According to HSE06, a $\mathrm{Ti_{i}}$ center in B-Ta$_{2}$O$_{5}$ (remark: further charges may be stable) has a 300 K emission peak width (FWHM) for capture of a VBM hole by the +3 charge state of 0.75 eV.
At the r2SCAN with HSE06 band edges level, N on O's site in BaSb2O6 [P-31m] shows a 300 K emission peak width (FWHM) for capture of a VBM hole by the -1 charge state of 0.67 eV.
According to r2SCAN with HSE06 band edges, a $\mathrm{V_{O}}$ center in langasite-type La$_{3}$Ga$_{5}$SnO$_{14}$ (site 6g at 0.08 0.23 0.76) (remark: further charges may be stable; By its imaginary polar vibration the perfect crystal would distort at 0 K, and these numbers are for the undistorted form) has a 300 K emission peak width (FWHM) for capture of a VBM hole by the 0 charge state of 0.67 eV.
According to r2SCAN with HSE06 band edges, a $\mathrm{Al_{Hf}}$ center in tetragonal SrHfO$_{3}$ [I4/mcm] (remark: further charges may be stable; The perfect crystal gains by a distortion that a defect or a carrier set off in another calculation, so it is probably unstable at 0 K, and these numbers are for the undistorted form) has a free-to-bound emission linewidth at 300 K (electron capture in charge state 0) of 0.68 eV.
At the r2SCAN with HSE06 band edges level, a $\mathrm{V_{K}}$ center in K$_{2}$Zr(BO$_{3}$)$_{2}$ [R$\bar{3}$m] (remark: further charges may be stable) shows a free-to-bound emission linewidth at 300 K (electron capture in charge state 0) of 0.73 eV.
According to r2SCAN+rVV10 with HSE06 band edges, a $\mathrm{P_{N}}$ center in C$_{15}$H$_{15}$NSe$_{2}$ [P$\bar{1}$] has a 300 K emission peak width (FWHM) for capture of a VBM hole by the -1 charge state of 0.66 eV.
At the r2SCAN+rVV10 with HSE06 band edges level, a $\mathrm{F_{Se}}$ center in SiSe$_{2}$ [I$\bar{4}$2d] shows a free-to-bound emission linewidth at 300 K (electron capture in charge state +1) of 0.49 eV.
According to r2SCAN with HSE06 band edges, a $\mathrm{N_{O}}$ center in Ta$_{9}$VO$_{25}$ [I$\bar{4}$] (site 8g at 0.06 0.43 0.49) (remark: further charges may be stable) has a free-to-bound emission linewidth at 300 K (electron capture in charge state 0) of 0.72 eV.
At the r2SCAN with HSE06 band edges level, a $\mathrm{V_{Pr}}$ center in NaPrO$_{2}$ [I4$_{1}$/amd] shows a free-to-bound emission linewidth at 300 K (electron capture in charge state -2) of 0.59 eV.
According to r2SCAN+rVV10 with HSE06 band edges, Cd on Te's site in CdBeTe2 [I-42d] has a free-to-bound emission linewidth at 300 K (electron capture in charge state +1) of 0.34 eV.
According to r2SCAN+rVV10 with HSE06 band edges, interstitial S in δ-GeS2 [I41/acd] (remark: further charges may be stable) has a free-to-bound emission linewidth at 300 K (electron capture in charge state +1) of 0.27 eV.
At the r2SCAN with HSE06 band edges level, a $\mathrm{N_{O}}$ center in X2-Y$_{2}$SiO$_{5}$ [C2/c] (site 8f at 0.09 0.5 0.14) shows a free-to-bound emission linewidth at 300 K (electron capture in charge state 0) of 0.75 eV.
According to HSE06, a $\mathrm{Ta_{i}}$ center in α-AlF$_{3}$ has a free-to-bound emission linewidth at 300 K (electron capture in charge state +3) of 1.09 eV.
According to DD-RSH-CAM, a $\mathrm{Ta_{i}}$ center in GaAs has a 300 K emission peak width (FWHM) for capture of a VBM hole by the +1 charge state of 0.26 eV.
According to r2SCAN with HSE06 band edges, Ce on Zn's site in ilmenite-type ZnTiO3 [R-3] has a 300 K emission peak width (FWHM) for capture of a VBM hole by the +1 charge state of 0.56 eV.
At the r2SCAN with HSE06 band edges level, a $\mathrm{Cu_{i}}$ center in w-BN shows a 300 K emission peak width (FWHM) for capture of a VBM hole by the 0 charge state of 0.55 eV.
According to r2SCAN with HSE06 band edges, Zr on La's site in tetragonal LaVO4 [I41/amd] (remark: further charges may be stable) has a 300 K emission peak width (FWHM) for capture of a VBM hole by the 0 charge state of 0.74 eV.
At the r2SCAN+rVV10 with HSE06 band edges level, a $\mathrm{Tb_{W}}$ center in WOBr$_{4}$ [I4] (remark: further charges may be stable) shows a 300 K emission peak width (FWHM) for capture of a VBM hole by the -2 charge state of 0.45 eV.
At the r2SCAN with HSE06 band edges level, interstitial P in GaAlP2 [I-42d] (remark: further charges may be stable) shows a 300 K emission peak width (FWHM) for capture of a VBM hole by the -1 charge state of 0.28 eV.
At the r2SCAN with HSE06 band edges level, a $\mathrm{Cu_{Be}}$ center in β-BeO (remark: further charges may be stable) shows a free-to-bound emission linewidth at 300 K (electron capture in charge state 0) of 0.85 eV.
At the r2SCAN with HSE06 band edges level, a $\mathrm{Al_{Ge}}$ center in Ca$_{2}$Ge$_{3}$O$_{8}$ [C2/m] (site 4h at 0 0.26 0.5) (remark: further charges may be stable) shows a free-to-bound emission linewidth at 300 K (electron capture in charge state 0) of 0.71 eV.
According to r2SCAN+rVV10 with HSE06 band edges, a $\mathrm{Se_{I}}$ center in HfI$_{4}$ [C2/c] (site 8f at 0.06 0.12 0.62) has a free-to-bound emission linewidth at 300 K (electron capture in charge state 0) of 0.46 eV.
According to r2SCAN with HSE06 band edges, a Tb interstitial in M-TbTaO4 (remark: further charges may be stable) has a 300 K emission peak width (FWHM) for capture of a VBM hole by the +2 charge state of 0.51 eV.
According to r2SCAN with HSE06 band edges, Sn on Zr's site in ZrO2 [Pca21] (remark: further charges may be stable) has a 300 K emission peak width (FWHM) for capture of a VBM hole by the -2 charge state of 0.66 eV.
According to r2SCAN+rVV10 with HSE06 band edges, Li on Hg's site in BaHgSe2 [Pmc21] (site 2b at 0.5 0.14 0.51) has a free-to-bound emission linewidth at 300 K (electron capture in charge state 0) of 0.35 eV.
At the r2SCAN with HSE06 band edges level, a $\mathrm{Co_{Al}}$ center in BaAl$_{4}$O$_{7}$ [Pmn2$_{1}$] (site 4b at 0.25 0.18 0.47) shows a 300 K emission peak width (FWHM) for capture of a VBM hole by the -1 charge state of 0.74 eV.
According to r2SCAN with HSE06 band edges, a $\mathrm{V_{Mg}}$ center in MgZn$_{2}$(AsO$_{4}$)$_{2}$ [P2$_{1}$/c] (remark: further charges may be stable) has a free-to-bound emission linewidth at 300 K (electron capture in charge state -1) of 0.73 eV.
At the r2SCAN with HSE06 band edges level, P on Cd's site in CdSiP2 [I-42d] shows a 300 K emission peak width (FWHM) for capture of a VBM hole by the 0 charge state of 0.34 eV.
According to r2SCAN with HSE06 band edges, Tm on K's site in KTaP2O6(P2O7) [P212121] (remark: further charges may be stable) has a 300 K emission peak width (FWHM) for capture of a VBM hole by the +1 charge state of 0.79 eV.
At the r2SCAN with HSE06 band edges level, a $\mathrm{N_{O}}$ center in double perovskite Sr$_{2}$ScTaO$_{6}$ [P2$_{1}$/c] (site 4e at 0.32 0.23 0.03) (remark: further charges may be stable) shows a free-to-bound emission linewidth at 300 K (electron capture in charge state 0) of 0.70 eV.
According to r2SCAN with HSE06 band edges, a $\mathrm{V_{Mg}}$ center in Mg$_{2}$ZnO$_{3}$ [Cmc2$_{1}$] has a free-to-bound emission linewidth at 300 K (electron capture in charge state -1) of 0.57 eV.
At the r2SCAN with HSE06 band edges level, a $\mathrm{O_{P}}$ center in Ga$_{3}$AlP$_{4}$ [P$\bar{4}$3m] shows a 300 K emission peak width (FWHM) for capture of a VBM hole by the 0 charge state of 0.33 eV.